Simulation summary

Within r²SCAN, monoclinic La2AgSi (P21/m) is found to have a net magnetization of 0.22 μB per atom.